DFT (PBEsol) gives Mg3As2 [C2/m] a unit cell volume of 648.9 Å³ and a number of atoms in the cell of 30. DFT-LDA gives Sn2Zn2Se3Te [P4/mmm] a unit cell volume of 183.6 Å³ and a number of atoms in the cell of 8. HSE06 hybrid DFT gives Zr3Co6Al2In [Immm] (remark: doubtful) a unit cell volume of 374.2 Å³ and a number of formula units Z of 2. PET-OMat-S (machine-learned potential) gives HfTiN [Cmmm] a unit cell volume (12 atoms) of 167.3 Å³. PET-MAD-S 1.6 (machine-learned potential) predicts that VMo11 [Immm] has a unit cell volume (Z = 2) of 373.0 Å³. DFT (PBEsol) predicts that TaAg2Al3 [P4mm] has a unit cell volume (Z = 1) of 97.84 Å³. r2SCAN meta-GGA gives Li4Si2SeS5 [P1] a unit cell volume of 241.0 Å³, a number of formula units Z of 1 and a volume per atom of 20.08 Å³. HSE06 hybrid DFT gives BaCu2O4 [Cmmm] a unit cell volume (14 atoms) of 220.5 Å³. PET-OMat-S (machine-learned potential) gives Co2Ni2AlIn3 [I4mm] a unit cell volume of 233.6 Å³, a number of formula units Z of 2 and a volume per atom of 14.60 Å³. rev-vdW-DF2 gives Cu3OCl4 [P2/c] a unit cell volume (16 atoms) of 362.6 Å³. DFT (PBEsol) gives CrB-type YbSi a unit cell volume (Z = 4) of 168.1 Å³. TM gives Rb2HfBr6 [I4/m] (remark: doubtful) a unit cell volume (18 atoms) of 584.9 Å³ and a volume per atom of 32.49 Å³. r2SCAN meta-GGA gives MnNi4Ir [Cmmm] a unit cell volume (12 atoms) of 139.9 Å³. r2SCAN+U gives K2LaCeO4 [P2/m] a unit cell volume of 146.5 Å³ and a number of formula units Z of 1. DFT (PBE) predicts that Cs6PdPt2 [Cmcm] has a unit cell volume of 1495 Å³ and a number of formula units Z of 4. DFT-LDA predicts that Na3TaSe4 [I-43m] has a unit cell volume of 379.9 Å³ and a number of atoms in the cell of 16. DFT (PBE) predicts that Al3SbAs2 [Cm] has a unit cell volume of 307.3 Å³ and a number of formula units Z of 2. PET-OMAD-S (machine-learned potential) predicts that SrP [P-62m] has a unit cell volume (Z = 6) of 329.4 Å³. DFT-LDA gives BaSrS12 [C2] a unit cell volume of 644.0 Å³ and a number of formula units Z of 2. r2SCAN meta-GGA gives Ho2RhSi3 [P63/mmc] a unit cell volume of 447.1 Å³ and a number of atoms in the cell of 24. PET-OMAD-S+D3(BJ) (machine-learned potential) gives PbSrTi2O6 [P4mm] a unit cell volume (Z = 1) of 117.1 Å³. SevenNet-0+D3(BJ) (machine-learned potential) predicts that ZrCl4 [P2/c] has a unit cell volume of 269.2 Å³ and a number of formula units Z of 2. SevenNet-0 (machine-learned potential) gives CaHgC2O6 [R-3] a unit cell volume (hexagonal axes, 30 atoms) of 383.5 Å³. r2SCAN meta-GGA gives YCuAl [C2/m] a unit cell volume (Z = 4) of 231.5 Å³ and a volume per atom of 19.29 Å³. DFT (PBEsol) gives KAgO2 [Pmmm] a unit cell volume of 62.24 Å³ and a number of atoms in the cell of 4. MACE-MPA-0 (machine-learned potential) gives Tl2RhCl2Br4 [C2/m] a unit cell volume of 572.4 Å³ and a number of formula units Z of 2. PET-OMat-S (machine-learned potential) predicts that TaNbWC3 [P3m1] has a unit cell volume of 66.29 Å³, a number of formula units Z of 1 and a volume per atom of 11.05 Å³. r2SCAN meta-GGA predicts that Ir2Ni3 [R-3m] has a unit cell volume (hexagonal axes, 15 atoms) of 186.4 Å³. DFT (PBE) predicts that In3Ga2PSb4 [R3m] has a unit cell volume (hexagonal axes) of 954.2 Å³ and a number of formula units Z of 3. SCAN gives cubic PbTiO3 a unit cell volume (Z = 1) of 60.84 Å³ and a volume per atom of 12.17 Å³. PET-MAD-S 1.6 (machine-learned potential) gives BaSnF4 [Amm2] a unit cell volume (12 atoms) of 227.2 Å³. HSE06 hybrid DFT predicts that SrLa2S2F4 [I4/mmm] has a unit cell volume (18 atoms) of 325.3 Å³ and a volume per atom of 18.07 Å³.